Fe5CoGa2 (Pbam) was studied in r2SCAN, where its electrons per atom (filled shells, Ga 4p) equals 2.7 and its band centre from the Fermi level (filled shells, Ga 4p) equals -4.13 eV.
Cu2MgIn2S5 (Cm) was studied in r2SCAN+SOC (remark: The undoped crystal's own electrons and holes change the coefficient by 10 μV/K or more up to 10¹⁹ per cm³ at 600 K and up to 10¹⁹ at 900 K, and the second set's often at heavier doping and lower temperature too. Those values, of which some even have their sign reversed, hang on the gap, and on giving electrons and holes the same relaxation time. r2SCAN usually makes a gap too narrow), where its undoped conductivity over relaxation time (third, 300 K) equals 0.00058 ×10¹⁸ per Ω m s, its undoped conductivity over relaxation time (third, 600 K) equals 0.075 ×10¹⁸ per Ω m s and its undoped conductivity over relaxation time (third, 900 K) equals 0.45 ×10¹⁸ per Ω m s.
Within r2SCAN+rVV10, Rb2TlGeBr5 (Cmc21) is found to have an energy above hull of 36 meV/atom, a cohesive energy of 3.00 eV/atom, a density of 4.61 g/cm³ and a formation energy with spin-orbit coupling of -1.262 eV/atom.
Within r2SCAN, KCr5Se8 (C2/m) is found to have an energy above hull of 0.0 meV/atom, a cohesive energy of 3.70 eV/atom and a density of 5.05 g/cm³.
arsenopyrite-type FeAsSe was studied in r2SCAN+rVV10, where its bulk modulus equals 141 GPa.
Within r2SCAN+rVV10, the PdSe2 bilayer (remark: this method failed a lab check: work of separation) is found to have a work of separation of 0.414 J/m².
amorphous lanthanum niobium barium oxide (Nb/(La+Nb+Ba) = 0.37, Ba/(La+Nb+Ba) = 0.13) was studied in r2SCAN (remark: a learned potential made the glass), where its static dielectric constant equals 21.9.
MnTi2O5 (Cmcm) was studied in r2SCAN+U shifted to the HSE06 gap, where its refractive index at 589 nm (along a) equals 2.25, its refractive index at 589 nm (along b) equals 2.44 and its refractive index at 589 nm (along c) equals 2.28.
YZnGa (Immm) was studied in r2SCAN, where its field gradient Vzz (Y) equals -2.09 ×10²¹ V/m², its field gradient's asymmetry (Y) equals 0.14, its field gradient Vzz (Zn) equals 7.08 ×10²¹ V/m², its field gradient's asymmetry (Zn) equals 0.17, its quadrupole coupling size (Zn) equals 20.9 MHz and its highest NQR line (Zn) equals 6.23 MHz.
Within r2SCAN+rVV10, L12 VRh3 (100) on top of orthorhombic Bi2TeO6 (010) (remark: this method failed a lab check: work of separation) is found to have a work of separation of 3.66 J/m².
N vacancy in C20H10BF2N3S4 (P-1) (site 2i at 0.26 0.86 0.28, in equilibrium with the phases into which the crystal would decompose) was studied in r2SCAN+rVV10 with HSE06 band edges, where its formation energy with Fermi level at valence band top (charge +1) equals 2.47 eV, its formation energy with Fermi level at valence band top (charge 0) equals 1.92 eV and its formation energy with Fermi level at valence band top (charge -1) equals 3.02 eV.
Within r2SCAN, LiDySn (P6_3mc) is found to have an interband ε2 (0.5 eV) of 15, an interband ε2 (0.75 eV) of 11, an interband ε2 (1 eV) of 15, an interband ε2 (1.25 eV) of 16, an interband ε2 (1.5 eV) of 19 and an interband ε2 (2 eV) of 22.